DFT results

* Dy2OS2 in Pnma: r2SCAN with HSE06 band edges Fermi-level limit for hole doping measured upward from the top of the valence band 0.42 eV, n-type pinning energy below the conduction band minimum -0.44 eV
* SrAu2SnSe4 in I222: r2SCAN+rVV10 (remark: without LO-TO splitting) highest phonon wavenumber at q = 0 (without LO–TO splitting) 235 cm-1
* Ba4MnRuO8 in Cmmm: r2SCAN+U volume 15.4 Å³/atom
* MgAgSb in I-4c2, silver-site vacancy, Wyck. 4a, frac. coords. 0 0 0.25: r2SCAN with HSE06 band edges (0/−) CTL above the VBM 0.00 eV, (0/−) CTL below the CBM 0.29 eV
* matlockite-type PbBrF: HSEsol theoretical band gap 3.37 eV
* beta-Si3N4, carbon–oxygen complex (C(N)–O(i)): PBE0 (remark: the host may rearrange around C_N–O_i(-3)) (−/3−) CTL above the VBM 4.52 eV
* In4Ta2O11 in P-1: r2SCAN meta-GGA theoretical minimum vertical band gap 2.341 eV
* TaVO5 in Pnma, substitutional palladium on the vanadium site, 1/4 substitution: r2SCAN meta-GGA (remark: doubtful: the moment doesn't fit the electron count, so bands are partly filled on this k-mesh) total spin moment per cell 1.5 μB, maximum local spin moment 0.505 μB
* NdYI6 in C2: r2SCAN+rVV10 (remark: 4f levels left out) E_above_hull 26 meV per atom, density ρ 4.69 g/cm3, heat of formation with spin-orbit effects included -1.596 eV/atom
* Mg5Rh4Au in P4/mmm: r2SCAN meta-GGA ρλ along the worst axis 13.9 ×10⁻¹⁶ Ω m²
* Mn2S3 in R-3: r2SCAN meta-GGA principal EFG component V_zz at the S site -4.62 ×10²¹ V/m², EFG asymmetry parameter η at the S site 0.67, unsigned quadrupole coupling constant (QCC) of S 7.76 MHz, highest-frequency S NQR line 4.16 MHz
* BaInGeF in P4/nmm: HSE06 hybrid DFT theoretical band gap with SOC 0.00 eV
* Mg5ZrPd6 in Immm: r2SCAN meta-GGA ρλ along the worst axis 15.8 ×10⁻¹⁶ Ω m²
* Sr3CaSe8 in P2, uniaxially strained by +1.6% along [001]: HSE06 hybrid DFT (remark: without LO-TO splitting) highest phonon wavenumber at q = 0 (without LO–TO splitting) 263 cm-1
* Ag2BiO3 in Pnn2, Ag vacancy, site 4c at 0.03 0.25 0, in equilibrium with the phases into which the crystal would decompose: r2SCAN with HSE06 band edges E_f(q = +1, E_F = E_VBM) 2.09 eV, E_f(q = 0, E_F = E_VBM) 1.36 eV, E_f(q = -1, E_F = E_VBM) 1.40 eV
* Mg2Pd3O8 in C2/m: r2SCAN meta-GGA static dielectric constant ε_0 10.7